Computed values

formula	space group	theory	remark	net magnetic moment per formula unit [μB]
Re₂Se₃Te	P6̄m2, No. 187	r2SCAN+D3(BJ)	another spin order may be lower	1.83
manganese gallium germanide Mn₄GaGe₃	R3, No. 146	PBEsol	other calculations of this phase find no net moment	6.48
FeTaO4	I-4m2	r2SCAN+rVV10	-	0.00
rubidium niobate (RbNbO₃)	P4mm, No. 99	r2SCAN	-	0.00